crystal	symmetry	system	theory	P-wave modulus M as provided to AMSET [GPa]
SbSe	P2_1/m, No. 11	temperature: 600, bands: hse06, carriers: electrons, doping: 19	strained cells' stresses (r²SCAN+rVV10)	45